| compound | space group | method | computed bandgap [eV] |
|---|---|---|---|
| La4Ir2Ag5 | P2/m | r2SCAN meta-GGA | 0.00 |